Q: What does r2SCAN meta-GGA give for CaAl2P2 (space group P63/mmc, No. 194)?
A: The volume of the unit cell is 213.4 Å³, the number of atoms in the cell is 10 and the volume per atom is 21.34 Å³.

Q: What does r2SCAN+rVV10 give for AgAsSe2 (space group R-3)?
A: The unit-cell volume (hexagonal axes, 72 atoms) is 1719 Å³.

Q: What does DFT (PBE) give for ordered Sn0.5Ge0.5Pb2 (space group P3m1, No. 156)?
A: The volume of the conventional unit cell (6 atoms) is 236.9 Å³.

Task: estimate the DFT (PBEsol) result for BiSbS3 (space group C2, No. 5).
Answer: volume of the unit cell (Z = 4) 485.9 Å³

Task: estimate the r2SCAN meta-GGA result for La2GaTe (space group Cmcm).
Answer: unit cell volume (Z = 4) 505.4 Å³

Q: What does r2SCAN+rVV10 give for CoAl6Ge2 (space group P-62m, No. 189)?
A: The cell volume V is 140.8 Å³, the number of formula units Z is 1 and the volume per atom is 15.65 Å³.

Task: estimate the r2SCAN meta-GGA result for NaHf4B6Bi2 (space group P-3m1, No. 164).
Answer: cell volume V 191.6 Å³ and number of formula units Z 1

Task: estimate the r2SCAN meta-GGA result for YZrNO2 (space group Pmma, No. 51).
Answer: conventional cell volume 139.5 Å³ and number of atoms in the cell 10

Q: What does r2SCAN meta-GGA give for Ta4NbV (space group C2/m, No. 12)?
A: The volume of the unit cell (Z = 2) is 209.2 Å³.

Q: What does r2SCAN+rVV10 give for thallium tetrachloroaurate (space group C2/c, No. 15)?
A: The cell volume V (24 atoms) is 650.6 Å³ and the volume per atom is 27.11 Å³.

Q: What does BEEF-vdW give for Li2MoO3(TeO3) (space group P21/c, No. 14)?
A: The volume of the unit cell (Z = 4) is 516.8 Å³ and the volume per atom is 12.92 Å³.

Task: estimate the HISS result for HgZn3Se3Te (space group Pmm2, No. 25).
Answer: cell volume V 204.5 Å³, number of formula units Z 1 and volume per atom 25.56 Å³

Task: estimate the OFR2 result for Ti5Cd (space group P2/m).
Answer: unit cell volume 103.9 Å³, number of atoms in the cell 6 and volume per atom 17.32 Å³

Q: What does r2SCAN meta-GGA give for Cu3Ge18O32 (space group Pm)?
A: The cell volume V (53 atoms) is 530.0 Å³.

Task: estimate the r2SCAN+U result for titanium(III) oxide (space group Immm, No. 71).
Answer: cell volume 112.7 Å³ and number of atoms in the cell 10

Q: What does HSE06 hybrid DFT give for Au5Sn (space group C2/m, No. 12)?
A: The unit-cell volume is 220.8 Å³ and the number of formula units Z is 2.